Computed values

Mo6Nb5Ti (space group Immm, no. 71) by PET-MAD-S 1.6 (machine-learned potential) → unit cell volume 402.0 Å³, number of formula units Z 2
2H-SiC (space group P63mc) by r2SCAN+rVV10 → volume of the unit cell (4 atoms) 41.24 Å³
CdZn4Se2Te3 (space group R3m) by HSE → unit cell volume (hexagonal axes) 834.3 Å³, number of atoms in the cell 30, volume per atom 27.81 Å³
BaYF5 (space group Immm) by PET-MAD-S 1.6 (machine-learned potential) → volume of the unit cell 303.4 Å³, number of atoms in the cell 14